Calculated properties

* Fe2Co3Ni4 in C2/m: SevenNet-0 (machine-learned potential) unit-cell volume 198.5 Å³, number of atoms in the cell 18, volume per atom 11.03 Å³
* Al3Zn in Pm-3m: SevenNet-l3i5 (machine-learned potential) cell volume V 64.89 Å³, number of atoms in the cell 4, volume per atom 16.22 Å³
* Hf2SnBi3 in P-4m2: DFT-r2SCAN conventional cell volume 154.8 Å³, number of formula units Z 1
* FeNi3B4 in Pm: MACE-MPA-0 (machine-learned potential) unit cell volume 63.22 Å³, number of atoms in the cell 8, volume per atom 7.903 Å³
* RbZnInBr6 in P312: PBEsol+D3(BJ) unit-cell volume (9 atoms) 288.6 Å³
* layered lithium titanium disulfide in P-3m1: PET-OMat-S (machine-learned potential) volume of the unit cell 63.78 Å³, number of formula units Z 1
* NbV3O8 in P2/m: DFT-PBEsol conventional cell volume 123.2 Å³, number of formula units Z 1
* Ti3C2Ga MAX phase: DFT-r2SCAN conventional cell volume 149.8 Å³, number of formula units Z 2, volume per atom 12.48 Å³
* NaLaGe2O6 in I-42m: WC unit cell volume (20 atoms) 218.8 Å³, volume per atom 10.94 Å³
* LaYCo4Au4As4 in Pm: DFT-PBEsol volume of the conventional unit cell (14 atoms) 234.3 Å³, volume per atom 16.74 Å³
* SnGe2C3Si2 in P1: DFT-r2SCAN conventional cell volume 114.5 Å³, number of atoms in the cell 8, volume per atom 14.31 Å³
* HfSi5N8 in Cmc21: DFT-HSE06 cell volume 622.7 Å³, number of atoms in the cell 56, volume per atom 11.12 Å³
* SrZnO2 (strontium zincate) in Pnma: rigid-ion Morse (force field) volume of the unit cell (Z = 4) 222.8 Å³, volume per atom 13.93 Å³
* LaLuAl2O6 in R32: DFT-r2SCAN cell volume V (hexagonal axes, Z = 3) 313.2 Å³
* Pt2PdTeSe5 in Cm: DFT-HSE06 (remark: doubtful: it relaxed to a cell whose proportions differ from the given one's by over 8%) volume of the conventional unit cell 393.4 Å³, number of formula units Z 2
* SrSi2 (strontium disilicide) in P63/mmc: DFT-r2SCAN unit cell volume 139.5 Å³, number of atoms in the cell 6
* LiCaMg4Pd in Cmcm: DFT-PBEsol volume of the conventional unit cell (Z = 4) 616.6 Å³
* ZrVSi in P-62m: DFT-HSE06 (remark: doubtful) unit-cell volume (Z = 3) 150.7 Å³
* Hf5Au in P4/mmm: DFT-PBEsol unit cell volume 123.9 Å³, number of formula units Z 1
* Sc15GaTa16O64 in C2: DFT-r2SCAN unit cell volume (192 atoms) 2223 Å³
* WNbCu3Al3 in P4mm: AM05 unit cell volume (8 atoms) 112.6 Å³
* CsGaBi in P4/nmm: r2SCAN+rVV10 volume of the conventional unit cell (Z = 2) 225.7 Å³
* NaTlCaS2 in C2/m: r2SCAN+SOC unit cell volume (20 atoms) 514.7 Å³, volume per atom 25.74 Å³
* spinel zinc cobaltite: vdW-DF2 volume of the unit cell (56 atoms) 576.8 Å³
* InCu3O2 in Pmma: DFT-r2SCAN unit-cell volume (12 atoms) 186.0 Å³, volume per atom 15.50 Å³
* V2O3 in P-1: r2SCAN+U unit cell volume (10 atoms) 103.9 Å³, volume per atom 10.39 Å³
* IrSbS in Pmn21: DFT (LDA) cell volume 112.7 Å³, number of atoms in the cell 6
* Hg3BO3 in R-3c: DFT-r2SCAN cell volume V (hexagonal axes, Z = 12) 1623 Å³, volume per atom 19.32 Å³
* HfTi3N2 in Amm2: RPBE unit-cell volume 162.2 Å³, number of formula units Z 2
* FeRh5Ga4 in P4/mmm: SevenNet-0 (machine-learned potential) cell volume V 140.4 Å³, number of formula units Z 1
* Sb4SeS3I4 in Pm: PET-MAD-S 1.6+D3(BJ) (machine-learned potential) volume of the conventional unit cell (12 atoms) 365.8 Å³
* RbScS2 in P63/mmc: SOGGA cell volume V 186.1 Å³, number of atoms in the cell 8